Computed values

## CdSe₃Zn₂ (Cmc2₁)
LAK results
harmonic mean of the directional hole effective masses: 0.371 m0

## AlRh₄Ti₂Y (R-3m)
DFT (r2SCAN) results
Y-4d N(EF) per eV per Y atom: 1.14
Ti-3d N(EF) per eV per Ti atom: 1.73
Rh-4d N(EF) per eV per Rh atom: 0.55
Al-3p N(EF) per eV per Al atom: 0.50